With MEAM (force field), we obtain for VNi in Pmma (remark: without LO-TO splitting) a highest optical phonon frequency at Γ of 392 cm-1.

With r2SCAN, we obtain for Pd5Pb3 in C2/c an electronic DOS at the Fermi energy of 0.54 per eV per atom.